First-principles data

Compound	Symmetry	System	Method	Lowest optical phonon at the zone centre (negative if imaginary) [cm⁻¹]
antiperovskite Sc3InN	Pm-3m	-3% uniaxial strain along [111], other dimensions held	hybrid DFT (HSE06)	158.5